[the study of a defect (r2SCAN+rVV10, against HSE06's band edges)] ordered Mg0.25Hg0.5Cd0.25Se in I-42m, Na at an interstitial site: defect's formation energy in mid-gap, under the growth that favours it = 0.18 eV, interstitial's formation energy in mid-gap, from its element = -1.60 eV
[the study of a defect (r2SCAN, against HSE06's band edges)] K2NiF4-type Ca2SiO4, Cu at an interstitial site: defect's formation energy in mid-gap, under the growth that favours it = 4.81 eV, mid-gap cost of interstitial Cu from its element = 4.81 eV
[the study of a defect (r2SCAN, against HSE06's band edges)] ordered Ga0.25Al1.75O3 in R-3, Cr replacing Ga: defect's formation energy in mid-gap, under the growth that favours it = 0.01 eV
[the study of a defect (r2SCAN, against HSE06's band edges)] A-type Tm2SiO5, Cu at an interstitial site: defect's formation energy in mid-gap, under the growth that favours it = 3.05 eV, mid-gap cost of interstitial Cu from its element = 3.05 eV
[the study of a defect (r2SCAN+rVV10, against HSE06's band edges)] CdBe3Te4 in I-42m, H at an interstitial site: defect's formation energy in mid-gap, under the growth that favours it = 1.46 eV
[the study of a defect (r2SCAN+rVV10, against HSE06's band edges, with one trapped carrier's self-interaction removed)] Cs2MnAl(CN)6 in Fm-3m, H at an interstitial site: defect's formation energy in mid-gap, under the growth that favours it = 1.93 eV
[the study of a defect (r2SCAN, against HSE06's band edges)] LaYO2(O2) in Cm, N on O's site: defect's formation energy in mid-gap, under the growth that favours it = 4.36 eV
[the study of a defect (r2SCAN+rVV10, against HSE06's band edges)] cinnabar-type HgSe, H at an interstitial site: defect's formation energy in mid-gap, under the growth that favours it = 1.20 eV
[the study of a defect (r2SCAN, against HSE06's band edges)] Ba2Bi2O5 in P2_1/c, Fe at an interstitial site: defect's formation energy in mid-gap, under the growth that favours it = 1.86 eV, interstitial's formation energy in mid-gap, from its element = 0.74 eV
[the study of a defect (r2SCAN, against HSE06's band edges, with one trapped carrier's self-interaction removed)] Sr12Al14O33 in I-4, Rb replacing Sr: defect's formation energy in mid-gap, under the growth that favours it = -0.31 eV
[the study of a defect (r2SCAN+rVV10, against HSE06's band edges)] ordered CdTe0.75Se0.25 in P-43m, N replacing Te: defect's formation energy in mid-gap, under the growth that favours it = 2.82 eV
[the study of a defect (r2SCAN+rVV10, against HSE06's band edges)] GaGe2Sb in I-42d, Ni at an interstitial site: defect's formation energy in mid-gap, under the growth that favours it = 1.79 eV, interstitial's formation energy in mid-gap, from its element = 1.22 eV
[the study of a defect (r2SCAN, against HSE06's band edges)] Mg3BN3 in P4/mmm, interstitial K: defect's formation energy in mid-gap, under the growth that favours it = 5.37 eV
[the study of a defect (r2SCAN, against HSE06's band edges)] LiBeSb in P6_3mc, H at an interstitial site: defect's formation energy in mid-gap, under the growth that favours it = 1.45 eV
[the study of a defect (r2SCAN, against HSE06's band edges)] Bi14Mo5O36 in C2, Cu at an interstitial site: defect's formation energy in mid-gap, under the growth that favours it = 1.01 eV, interstitial's formation energy in mid-gap, from its element = 1.01 eV
[the study of a defect (r2SCAN, against HSE06's band edges, with one trapped carrier's self-interaction removed)] wurtzite-derived Zn3WN4, Sn replacing W: defect's formation energy in mid-gap, under the growth that favours it = 3.63 eV, defect's formation energy in mid-gap on its cheapest site, under the growth that favours it = 3.63 eV